* Ca1 F1 Mg1 O4 P1 in C2/c, monoclinic: DFT-PBEsol volume of the unit cell 364.1 Å³, number of atoms in the cell 32
* B1 Ir3 Na1 in P6/mmm, hexagonal: DFT-r2SCAN volume of the unit cell (10 atoms) 141.1 Å³
* Co1 Ni14 Pt1 in Amm2, orthorhombic: DFT-r2SCAN volume of the unit cell (32 atoms) 350.2 Å³
* Nb4Pt in C2/m: DFT-PBEsol volume of the unit cell (Z = 2) 168.3 Å³
* Ag1 Bi4 Pd3 Sr2 in P-4m2, tetragonal: SevenNet-0 (machine-learned potential) volume of the unit cell 270.0 Å³, number of atoms in the cell 10
* zirconium monosilicide in Cmmm, orthorhombic: optB88-vdW volume of the unit cell 74.36 Å³, number of formula units Z 2
* Bi1 Br4 Li1 in P2/c, monoclinic: DFT-r2SCAN volume of the unit cell 365.3 Å³, number of formula units Z 2
* Pt3In in I4/mmm: DFT-HSE06 volume of the unit cell 129.8 Å³, number of atoms in the cell 8
* Al3 B1 S6 in Cm, monoclinic: DFT-r2SCAN volume of the unit cell (20 atoms) 364.8 Å³
* Cd2 Mg1 Te3 in Cc, monoclinic: DFT-r2SCAN volume of the unit cell 833.8 Å³, number of atoms in the cell 24, volume per atom 34.74 Å³
* Pb1 Se1 Sr4 Te4 in Cm, monoclinic: DFT-PBEsol volume of the unit cell 687.6 Å³, number of formula units Z 2
* Eu1 F7 P1 in Cm, monoclinic: r2SCAN+rVV10 volume of the unit cell (18 atoms) 234.7 Å³, volume per atom 13.04 Å³
* Nb3 Ni2 Ta1 in Fmm2, orthorhombic: MACE-MPA-0 (machine-learned potential) volume of the unit cell 382.7 Å³, number of formula units Z 4
* B1 S3 Te4 Y8 in R-3m, rhombohedral: r2SCAN+rVV10 volume of the unit cell (hexagonal axes) 1183 Å³, number of formula units Z 3
* MgZn3Bi2Sb2N8 in P1: DFT-r2SCAN volume of the unit cell 235.1 Å³, number of formula units Z 1
* Ga2TeS in R-3m: MACE-MPA-0 (machine-learned potential) volume of the unit cell (hexagonal axes, 12 atoms) 270.5 Å³
* V2SnC MAX phase in P6_3/mmc, hexagonal: DFT-r2SCAN volume of the unit cell 107.9 Å³, number of atoms in the cell 8
* Cs2 F6 Pd1 in Fm-3m, cubic: DFT-r2SCAN volume of the unit cell 731.2 Å³, number of atoms in the cell 36
* Ag1 Al1 Na2 P2 in Ibam, orthorhombic: vdW-DF3-opt2 volume of the unit cell (24 atoms) 466.1 Å³
* LaV3O9 in P21/m: DFT-r2SCAN volume of the unit cell (Z = 2) 345.5 Å³, volume per atom 13.29 Å³
* delafossite PdCoO2 in R-3m: DFT-PBEsol volume of the unit cell (hexagonal axes, 12 atoms) 121.4 Å³
* K3 S4 Ti1 in P3, trigonal: r2SCAN+rVV10 volume of the unit cell 456.3 Å³, number of formula units Z 2, volume per atom 28.52 Å³
* B1 Ge1 Y1 in I4_1md, tetragonal: DFT-r2SCAN volume of the unit cell 189.4 Å³, number of atoms in the cell 12
* Th3P4-type La3S4: MACE-MPA-0 (machine-learned potential) volume of the unit cell (Z = 4) 661.7 Å³
* Al1 Ru1 Sb1 in Cmce, orthorhombic: r2SCAN+rVV10 volume of the unit cell 881.3 Å³, number of formula units Z 16
* Ag1 Cu1 Sn2 in P4/mmm, tetragonal: SCAN+rVV10 volume of the unit cell 78.66 Å³, number of atoms in the cell 4, volume per atom 19.66 Å³
* Cu2 Ga1 Ni3 in Cmmm, orthorhombic: DFT-r2SCAN volume of the unit cell (Z = 2) 134.0 Å³, volume per atom 11.17 Å³
* As1 La1 Pd1 in F-43m, cubic: DFT-HSE06 volume of the unit cell 286.1 Å³, number of atoms in the cell 12
* C3 In1 Zr4 in R-3m, rhombohedral: DFT-r2SCAN volume of the unit cell (hexagonal axes, 24 atoms) 377.5 Å³
* Ca1 Cu1 Pd1 in Pnma, orthorhombic: DFT-r2SCAN volume of the unit cell (Z = 4) 227.6 Å³
* Ag1 Cl2 Cs1 in R-3m, rhombohedral: DFT-HSE06 volume of the unit cell (hexagonal axes, 12 atoms) 599.9 Å³
* Ge6 S3 Se2 Te1 in C2/m, monoclinic: DFT-r2SCAN volume of the unit cell 547.5 Å³, number of formula units Z 2, volume per atom 22.81 Å³